r2SCAN meta-GGA run on monoclinic CuAg5Ga4 [C2/m, #12] finished: energy above the convex hull = 115 meV/atom, atomisation energy per atom = 2.88 eV atom⁻¹, DOS at the Fermi level = 0.27 per eV per atom, bare Sommerfeld coefficient = 6.4 mJ/(mol K²), volumetric mass density = 8.68 g/cm3
r2SCAN meta-GGA run on hexagonal Zr3Ta2Ge3 [P6_3/mcm, #193] finished: energy above the convex hull = 33 meV/atom, atomisation energy per atom = 6.32 eV atom⁻¹, DOS at the Fermi level = 0.54 per eV per atom, bare Sommerfeld coefficient = 10.16 mJ/(mol K²), volumetric mass density = 9.59 g/cm3, formation energy per atom including spin-orbit coupling = -0.744 eV atom⁻¹
r2SCAN meta-GGA run on SrMgAlSn2 [I-4m2] finished: energy above the convex hull = 62 meV/atom, atomisation energy per atom = 3.10 eV atom⁻¹, DOS at the Fermi level = 0.32 per eV per atom, bare Sommerfeld coefficient = 3.75 mJ/(mol K²), volumetric mass density = 4.61 g/cm3, formation energy per atom including spin-orbit coupling = -0.374 eV atom⁻¹
r2SCAN meta-GGA run on CaLaPt4In2 [P-6m2] finished: energy above the convex hull = 49 meV/atom, atomisation energy per atom = 5.11 eV atom⁻¹, DOS at the Fermi level = 0.39 per eV per atom, bare Sommerfeld coefficient = 7.44 mJ/(mol K²), volumetric mass density = 11.65 g/cm3, formation energy per atom including spin-orbit coupling = -0.879 eV atom⁻¹
r2SCAN meta-GGA run on orthorhombic Y12Ni5Bi [Immm, #71] finished: energy above the convex hull = 1 meV/atom, atomisation energy per atom = 4.53 eV atom⁻¹, DOS at the Fermi level = 0.84 per eV per atom, bare Sommerfeld coefficient = 35.8 mJ/(mol K²), volumetric mass density = 5.73 g/cm3, formation energy per atom including spin-orbit coupling = -0.354 eV atom⁻¹
r2SCAN meta-GGA run on monoclinic IrPtP [P2_1/c, #14] finished: energy above the convex hull = 55 meV/atom, atomisation energy per atom = 5.83 eV atom⁻¹, DOS at the Fermi level = 0.27 per eV per atom, bare Sommerfeld coefficient = 1.89 mJ/(mol K²), volumetric mass density = 15.11 g/cm3, formation energy per atom including spin-orbit coupling = -0.402 eV atom⁻¹
r2SCAN meta-GGA run on orthorhombic YCo2SnC [Cmcm, #63] finished: energy above the convex hull = 91 meV/atom, atomisation energy per atom = 5.14 eV atom⁻¹, DOS at the Fermi level = 0.45 per eV per atom, bare Sommerfeld coefficient = 5.25 mJ/(mol K²), volumetric mass density = 7.36 g/cm3, formation energy per atom including spin-orbit coupling = -0.256 eV atom⁻¹
r2SCAN meta-GGA run on tetragonal CaZn6Ge2 [P4/mmm, #123] finished: energy above the convex hull = 73 meV/atom, atomisation energy per atom = 2.25 eV atom⁻¹, DOS at the Fermi level = 0.21 per eV per atom, bare Sommerfeld coefficient = 4.50 mJ/(mol K²), volumetric mass density = 6.29 g/cm3